{"formula": "triclinic As7Ge8Te20Ti", "sg": "#1", "xc": "r2SCAN+rVV10", "mean atomic volume [A^3/atom]": 27.5}